Calculations on SrSnS2 [Amm2] with r²SCAN yield a unit cell volume (8 atoms) of 199.9 Å³. With PET-OMat-S (machine-learned potential), we obtain for Au2MnGeSe4 [I-42m] a conventional cell volume (Z = 2) of 413.1 Å³. Calculations on orthorhombic La<sub>2</sub>P<sub>4</sub>O<sub>13</sub> [C222<sub>1</sub>, No. 20] with r²SCAN yield a conventional cell volume of 1176 Å³ and a number of atoms in the cell of 76. With GGA-PBE, we obtain for LuZr2Te2 [I4mm] a volume of the unit cell (10 atoms) of 283.8 Å³. Calculations on orthorhombic SrS<sub>3</sub> [Aea2, No. 41] with r²SCAN yield a unit cell volume (16 atoms) of 402.7 Å³. With GGA-PBEsol, we obtain for trigonal Ag<sub>2</sub>HgTiO<sub>4</sub> [P-3m1, No. 164] a volume of the conventional unit cell (8 atoms) of 109.8 Å³ and a volume per atom of 13.72 Å³. Calculations on orthorhombic CsMnFeSe<sub>3</sub> [Ama2, No. 40] with r2SCAN+rVV10 yield a unit-cell volume (24 atoms) of 679.9 Å³. Calculations on tetragonal V<sub>2</sub>Ru [I4/mmm, No. 139] with r²SCAN yield a unit cell volume (6 atoms) of 79.14 Å³. Calculations on trigonal CV<sub>2</sub> [P-3m1, No. 164] with r2SCAN-L yield a unit cell volume of 32.51 Å³, a number of atoms in the cell of 3 and a volume per atom of 10.84 Å³. Calculations on tetragonal MgTaIr<sub>2</sub> [P4/mmm, No. 123] with GGA-PBEsol yield a conventional cell volume of 61.69 Å³ and a number of atoms in the cell of 4. Calculations on Rb2SnBr3I3 [Fmm2] with LDA yield a unit cell volume of 1264 Å³ and a number of atoms in the cell of 36. Calculations on Sr2Si5N8 [Cc] with r²SCAN yield a unit cell volume (60 atoms) of 747.6 Å³ and a volume per atom of 12.46 Å³. With r²SCAN, we obtain for hexagonal GdIrIn [P-62m, No. 189] a unit cell volume (Z = 3) of 194.1 Å³. With r2SCAN+rVV10, we obtain for orthorhombic ZnAlPO [Pca2<sub>1</sub>, No. 29] a conventional cell volume of 256.5 Å³ and a number of atoms in the cell of 16. With GGA-PBEsol, we obtain for monoclinic BaAsPN<sub>4</sub> [Cc, No. 9] a unit-cell volume (Z = 4) of 398.2 Å³. Calculations on AlSb with PBEsol+D3(BJ) yield a unit cell volume (Z = 4) of 230.1 Å³ and a volume per atom of 28.76 Å³.